Computed values

Within r2SCAN + SOC, holes in TiGeTe4 (Cmc21) (remark: The undoped crystal's own electrons and holes change the coefficient by 10 μV/K or more up to 10¹⁸ per cm³ at 300 K, up to 10¹⁹ at 600 K and up to 10²⁰ at 900 K, and the second set's often at heavier doping and lower temperature too. Those values hang on the gap, and on giving electrons and holes the same relaxation time. r2SCAN usually makes a gap too narrow) is found to have a thermopower S with 1e+18 carriers/cm³ at 600 K of 45 uV/K, a thermopower S with 1e+19 carriers/cm³ at 600 K of 200 uV/K, a thermopower S with 1e+20 carriers/cm³ at 600 K of 194 uV/K and a thermopower S with 1e+21 carriers/cm³ at 600 K of 73 uV/K.

Within r2SCAN+rVV10, cubic beryllium sulfide (110)/rhombohedral calcium hexafluoroplatinate (011̄2) is found to have a work of separation per unit area of 0.62 J/m2, a shortest distance across the interface of 1.57 angstrom and a dipole-induced potential shift at the interface of 0.74 eV.